DFT results

- PtPdSi2 (P21/m): SevenNet-l3i5 (machine-learned potential) conventional cell volume 122.6 Å³, number of formula units Z 2